Within r²SCAN, TiAs in P63/mmc is found to have an isochoric heat capacity (50 K) of 8.4 J/(mol K), an isochoric heat capacity (100 K) of 25.8 J/(mol K), an isochoric heat capacity (200 K) of 41.2 J/(mol K), an isochoric heat capacity (298 K) of 45.6 J/(mol K), an isochoric heat capacity (600 K) of 48.8 J/(mol K) and an isochoric heat capacity (1000 K) of 49.4 J/(mol K).
Within r²SCAN+U, MnHfO3 in R-3 is found to have an isochoric heat capacity (50 K) of 16.0 J/(mol K), an isochoric heat capacity (100 K) of 43.0 J/(mol K), an isochoric heat capacity (200 K) of 80.5 J/(mol K), an isochoric heat capacity (298 K) of 99.5 J/(mol K), an isochoric heat capacity (600 K) of 117.0 J/(mol K) and an isochoric heat capacity (1000 K) of 122.0 J/(mol K).
Within r²SCAN+rVV10, Rb2MnTe2 in Ibam is found to have an isochoric heat capacity (50 K) of 75.0 J/(mol K), an isochoric heat capacity (100 K) of 105.5 J/(mol K), an isochoric heat capacity (200 K) of 119.0 J/(mol K), an isochoric heat capacity (298 K) of 122.0 J/(mol K), an isochoric heat capacity (600 K) of 124.0 J/(mol K) and an isochoric heat capacity (1000 K) of 124.5 J/(mol K).
Within r²SCAN, Ta4AlC3 MAX phase is found to have an isochoric heat capacity (50 K) of 31.2 J/(mol K), an isochoric heat capacity (100 K) of 80.0 J/(mol K), an isochoric heat capacity (200 K) of 126.4 J/(mol K), an isochoric heat capacity (298 K) of 153.6 J/(mol K), an isochoric heat capacity (600 K) of 184.8 J/(mol K) and an isochoric heat capacity (1000 K) of 193.6 J/(mol K). Experiment gives it a heat capacity of 185 J/(mol K) (β, ceramic, 298 K).
Within r²SCAN+rVV10, ZnIn2TeSe3 in P1 is found to have an isochoric heat capacity (50 K) of 72.1 J/(mol K), an isochoric heat capacity (100 K) of 126.7 J/(mol K), an isochoric heat capacity (200 K) of 159.6 J/(mol K), an isochoric heat capacity (298 K) of 167.3 J/(mol K), an isochoric heat capacity (600 K) of 172.9 J/(mol K) and an isochoric heat capacity (1000 K) of 173.6 J/(mol K).
Na2SrMgBi2 in Pmc2_1 was studied in r²SCAN+rVV10, where its isochoric heat capacity (50 K) equals 72.6 J/(mol K), its isochoric heat capacity (100 K) equals 117.0 J/(mol K), its isochoric heat capacity (200 K) equals 139.8 J/(mol K), its isochoric heat capacity (298 K) equals 145.2 J/(mol K), its isochoric heat capacity (600 K) equals 148.2 J/(mol K) and its isochoric heat capacity (1000 K) equals 149.4 J/(mol K).
Ba2YCu5S6 in C2/m was studied in r²SCAN, where its isochoric heat capacity (50 K) equals 118 J/(mol K), its isochoric heat capacity (100 K) equals 224 J/(mol K), its isochoric heat capacity (200 K) equals 304 J/(mol K), its isochoric heat capacity (298 K) equals 328 J/(mol K), its isochoric heat capacity (600 K) equals 343 J/(mol K) and its isochoric heat capacity (1000 K) equals 347 J/(mol K).
Ba3Ho2Cu2PtO10 in C2/m was studied in r²SCAN, where its isochoric heat capacity (50 K) equals 83 J/(mol K), its isochoric heat capacity (100 K) equals 189 J/(mol K), its isochoric heat capacity (200 K) equals 315 J/(mol K), its isochoric heat capacity (298 K) equals 373 J/(mol K), its isochoric heat capacity (600 K) equals 427 J/(mol K) and its isochoric heat capacity (1000 K) equals 441 J/(mol K).
Mg2MnAsO6 in P1 was studied in r²SCAN+U, where its isochoric heat capacity (50 K) equals 10 J/(mol K), its isochoric heat capacity (100 K) equals 50 J/(mol K), its isochoric heat capacity (200 K) equals 132 J/(mol K), its isochoric heat capacity (298 K) equals 179 J/(mol K), its isochoric heat capacity (600 K) equals 228 J/(mol K) and its isochoric heat capacity (1000 K) equals 241 J/(mol K).
Within r²SCAN, CaSO4 in P6_222 is found to have an isochoric heat capacity (50 K) of 18.0 J/(mol K), an isochoric heat capacity (100 K) of 47.4 J/(mol K), an isochoric heat capacity (200 K) of 79.2 J/(mol K), an isochoric heat capacity (298 K) of 98.4 J/(mol K), an isochoric heat capacity (600 K) of 128.4 J/(mol K) and an isochoric heat capacity (1000 K) of 141.0 J/(mol K). Measurements on it find a heat capacity of 99.6 J/(mol K) (soluble β, 298.15 K).
SrSc2S4 in Pnma was studied in r²SCAN, where its isochoric heat capacity (50 K) equals 31.5 J/(mol K), its isochoric heat capacity (100 K) equals 89.6 J/(mol K), its isochoric heat capacity (200 K) equals 142.8 J/(mol K), its isochoric heat capacity (298 K) equals 158.9 J/(mol K), its isochoric heat capacity (600 K) equals 170.8 J/(mol K) and its isochoric heat capacity (1000 K) equals 172.9 J/(mol K).
Hf3Ni3As4 in I-43d was studied in r²SCAN, where its isochoric heat capacity (50 K) equals 66 J/(mol K), its isochoric heat capacity (100 K) equals 153 J/(mol K), its isochoric heat capacity (200 K) equals 217 J/(mol K), its isochoric heat capacity (298 K) equals 234 J/(mol K), its isochoric heat capacity (600 K) equals 245 J/(mol K) and its isochoric heat capacity (1000 K) equals 248 J/(mol K).
Tb2FeC4 in Ibam was studied in r²SCAN, where its isochoric heat capacity (50 K) equals 25.2 J/(mol K), its isochoric heat capacity (100 K) equals 56.0 J/(mol K), its isochoric heat capacity (200 K) equals 100.1 J/(mol K), its isochoric heat capacity (298 K) equals 125.3 J/(mol K), its isochoric heat capacity (600 K) equals 156.1 J/(mol K) and its isochoric heat capacity (1000 K) equals 166.6 J/(mol K).
Within r²SCAN, La2MnO2Se2 in Cmc2_1 is found to have an isochoric heat capacity (50 K) of 53.2 J/(mol K), an isochoric heat capacity (100 K) of 101.5 J/(mol K), an isochoric heat capacity (200 K) of 142.8 J/(mol K), an isochoric heat capacity (298 K) of 157.5 J/(mol K), an isochoric heat capacity (600 K) of 170.1 J/(mol K) and an isochoric heat capacity (1000 K) of 172.9 J/(mol K).
Mn3(BO3)2 in Pnnm was studied in r²SCAN+U, where its isochoric heat capacity (50 K) equals 25 J/(mol K), its isochoric heat capacity (100 K) equals 79 J/(mol K), its isochoric heat capacity (200 K) equals 148 J/(mol K), its isochoric heat capacity (298 K) equals 186 J/(mol K), its isochoric heat capacity (600 K) equals 239 J/(mol K) and its isochoric heat capacity (1000 K) equals 260 J/(mol K).
Within r²SCAN, NASICON LiTi2(PO4)3 is found to have an isochoric heat capacity (50 K) of 41 J/(mol K), an isochoric heat capacity (100 K) of 115 J/(mol K), an isochoric heat capacity (200 K) of 225 J/(mol K), an isochoric heat capacity (298 K) of 292 J/(mol K), an isochoric heat capacity (600 K) of 387 J/(mol K) and an isochoric heat capacity (1000 K) of 423 J/(mol K).
Within r²SCAN, β-MoNi4 is found to have an isochoric heat capacity (50 K) of 18.0 J/(mol K), an isochoric heat capacity (100 K) of 65.5 J/(mol K), an isochoric heat capacity (200 K) of 104.5 J/(mol K), an isochoric heat capacity (298 K) of 115.0 J/(mol K), an isochoric heat capacity (600 K) of 122.0 J/(mol K) and an isochoric heat capacity (1000 K) of 124.0 J/(mol K).
Ca2Ru2O7 in Fd-3m was studied in r²SCAN, where its isochoric heat capacity (50 K) equals 25 J/(mol K), its isochoric heat capacity (100 K) equals 85 J/(mol K), its isochoric heat capacity (200 K) equals 170 J/(mol K), its isochoric heat capacity (298 K) equals 213 J/(mol K), its isochoric heat capacity (600 K) equals 256 J/(mol K) and its isochoric heat capacity (1000 K) equals 267 J/(mol K).
Within r²SCAN+rVV10, Ca2TeSe in R-3m is found to have an isochoric heat capacity (50 K) of 35.6 J/(mol K), an isochoric heat capacity (100 K) of 71.2 J/(mol K), an isochoric heat capacity (200 K) of 91.2 J/(mol K), an isochoric heat capacity (298 K) of 95.6 J/(mol K), an isochoric heat capacity (600 K) of 98.8 J/(mol K) and an isochoric heat capacity (1000 K) of 99.2 J/(mol K).
Within r²SCAN, RbNa2NbO4 in I-42m is found to have an isochoric heat capacity (50 K) of 42.4 J/(mol K), an isochoric heat capacity (100 K) of 92.8 J/(mol K), an isochoric heat capacity (200 K) of 141.6 J/(mol K), an isochoric heat capacity (298 K) of 164.0 J/(mol K), an isochoric heat capacity (600 K) of 188.0 J/(mol K) and an isochoric heat capacity (1000 K) of 195.2 J/(mol K).
Within r²SCAN+rVV10, BiNF3 in C2/c is found to have an isochoric heat capacity (50 K) of 38.0 J/(mol K), an isochoric heat capacity (100 K) of 68.0 J/(mol K), an isochoric heat capacity (200 K) of 98.0 J/(mol K), an isochoric heat capacity (298 K) of 108.5 J/(mol K), an isochoric heat capacity (600 K) of 117.5 J/(mol K) and an isochoric heat capacity (1000 K) of 121.0 J/(mol K).
Within r²SCAN+rVV10, B1 NaI is found to have an isochoric heat capacity (50 K) of 28.2 J/(mol K), an isochoric heat capacity (100 K) of 41.8 J/(mol K), an isochoric heat capacity (200 K) of 47.6 J/(mol K), an isochoric heat capacity (298 K) of 48.8 J/(mol K), an isochoric heat capacity (600 K) of 49.6 J/(mol K) and an isochoric heat capacity (1000 K) of 49.8 J/(mol K). As measured, it has a heat capacity of 52.1 J/(mol K) (298 K).
GaCrWO6 in P4_2nm was studied in r²SCAN+U, where its isochoric heat capacity (50 K) equals 16.2 J/(mol K), its isochoric heat capacity (100 K) equals 54.0 J/(mol K), its isochoric heat capacity (200 K) equals 123.3 J/(mol K), its isochoric heat capacity (298 K) equals 162.9 J/(mol K), its isochoric heat capacity (600 K) equals 204.3 J/(mol K) and its isochoric heat capacity (1000 K) equals 216.9 J/(mol K).
Within r²SCAN, Pt5TlSi in P4/mmm is found to have an isochoric heat capacity (50 K) of 80.5 J/(mol K), an isochoric heat capacity (100 K) of 128.8 J/(mol K), an isochoric heat capacity (200 K) of 158.2 J/(mol K), an isochoric heat capacity (298 K) of 166.6 J/(mol K), an isochoric heat capacity (600 K) of 172.2 J/(mol K) and an isochoric heat capacity (1000 K) of 173.6 J/(mol K).
Nd2(SO4)3 in C2/c was studied in r²SCAN, where its isochoric heat capacity (50 K) equals 63 J/(mol K), its isochoric heat capacity (100 K) equals 138 J/(mol K), its isochoric heat capacity (200 K) equals 221 J/(mol K), its isochoric heat capacity (298 K) equals 275 J/(mol K), its isochoric heat capacity (600 K) equals 362 J/(mol K) and its isochoric heat capacity (1000 K) equals 398 J/(mol K). When it is measured, the heat capacity is 272.6 J/(mol K) (298.15 K).
Rb2CaH4 in I4/mmm was studied in r²SCAN, where its isochoric heat capacity (50 K) equals 44.8 J/(mol K), its isochoric heat capacity (100 K) equals 67.9 J/(mol K), its isochoric heat capacity (200 K) equals 99.4 J/(mol K), its isochoric heat capacity (298 K) equals 121.1 J/(mol K), its isochoric heat capacity (600 K) equals 153.3 J/(mol K) and its isochoric heat capacity (1000 K) equals 165.9 J/(mol K).
ZnSnAs2 in R3m was studied in r²SCAN+rVV10, where its isochoric heat capacity (50 K) equals 34.4 J/(mol K), its isochoric heat capacity (100 K) equals 66.0 J/(mol K), its isochoric heat capacity (200 K) equals 88.4 J/(mol K), its isochoric heat capacity (298 K) equals 94.4 J/(mol K), its isochoric heat capacity (600 K) equals 98.4 J/(mol K) and its isochoric heat capacity (1000 K) equals 99.2 J/(mol K). Experimentally, ZnSnAs2 (I-42d) has a heat capacity of 96.4 J/(mol K).
Within r²SCAN, Pd7Cu in Fm-3m is found to have an isochoric heat capacity (50 K) of 64.8 J/(mol K), an isochoric heat capacity (100 K) of 140.0 J/(mol K), an isochoric heat capacity (200 K) of 181.6 J/(mol K), an isochoric heat capacity (298 K) of 191.2 J/(mol K), an isochoric heat capacity (600 K) of 197.6 J/(mol K) and an isochoric heat capacity (1000 K) of 198.4 J/(mol K).
Bi3InS6 in R3m was studied in r²SCAN+rVV10, where its isochoric heat capacity (50 K) equals 91 J/(mol K), its isochoric heat capacity (100 K) equals 165 J/(mol K), its isochoric heat capacity (200 K) equals 220 J/(mol K), its isochoric heat capacity (298 K) equals 235 J/(mol K), its isochoric heat capacity (600 K) equals 246 J/(mol K) and its isochoric heat capacity (1000 K) equals 248 J/(mol K).
Within r²SCAN+U, FeTaO4 in Pbcn is found to have an isochoric heat capacity (50 K) of 13.8 J/(mol K), an isochoric heat capacity (100 K) of 42.6 J/(mol K), an isochoric heat capacity (200 K) of 88.2 J/(mol K), an isochoric heat capacity (298 K) of 112.8 J/(mol K), an isochoric heat capacity (600 K) of 138.0 J/(mol K) and an isochoric heat capacity (1000 K) of 145.2 J/(mol K).
Within r²SCAN, hexagonal Eu(OH)3 (remark: Force constants that were fitted to randomly displaced supercells do give a clearly imaginary mode, which these waves may have missed) is found to have an isochoric heat capacity (50 K) of 16.1 J/(mol K), an isochoric heat capacity (100 K) of 45.5 J/(mol K), an isochoric heat capacity (200 K) of 89.6 J/(mol K), an isochoric heat capacity (298 K) of 112.7 J/(mol K), an isochoric heat capacity (600 K) of 137.9 J/(mol K) and an isochoric heat capacity (1000 K) of 148.4 J/(mol K).
Within r²SCAN+U+rVV10, CdCl2-type NiI2 is found to have an isochoric heat capacity (50 K) of 36.6 J/(mol K), an isochoric heat capacity (100 K) of 60.0 J/(mol K), an isochoric heat capacity (200 K) of 70.5 J/(mol K), an isochoric heat capacity (298 K) of 72.9 J/(mol K), an isochoric heat capacity (600 K) of 74.4 J/(mol K) and an isochoric heat capacity (1000 K) of 74.7 J/(mol K). In experiments on NiI2 (R-3m), the heat capacity is 77.4 J/(mol K) (298.15 K).